Computed values

According to DFT (PBEsol), AlCu [P4/nmm] (constrained to the TiCu lattice) has an average nearest-neighbor distance of 2.553 Å and an average distance from the Al site to its 14 nearest neighbors of 2.834 Å.
According to DFT (PBEsol), cubic ReO3 [Pm-3m] (ε_biax = -3% in the (111) plane, all other strains zero) has an average nearest-neighbor distance of 1.836 Å, a minimum first-shell distance around Re of 1.836 Å and a maximum first-shell Re–neighbour separation r_max of 1.836 Å.
At the DFT (LDA) level, ordered Mg0.8Zn0.2O [Immm] (constrained to the Mg4CdO5 lattice) shows an average nearest-neighbor distance of 2.133 Å and an average distance from the Zn site to its 6 nearest neighbors of 2.157 Å.
At the DFT (PBE) level, the (010) surface plane of NbVO5 [Cm] (film 3.7 angstroms in thickness) shows an average nearest-neighbor distance of 1.744 Å, a film thickness t from the outermost nuclear positions of 2.745 Å and a closest atom–atom distance of 1.611 Å.